Pb3SeTe2 (space group P-3m1) by PBEsol => unit-cell volume 190.0 Å³, number of atoms in the cell 6, volume per atom 31.67 Å³
triclinic CrWI$_{2}$Cl$_{4}$ (space group P$\bar{1}$) by r2SCAN => unit-cell volume 249.8 Å³, number of atoms in the cell 8
tetragonal cadmium metal (space group I4/mmm) by optB88-vdW => unit-cell volume 47.18 Å³, number of atoms in the cell 2
orthorhombic NbRhCoAg (space group Pmmm) by r2SCAN => unit-cell volume 57.53 Å³, number of formula units Z 1, volume per atom 14.38 Å³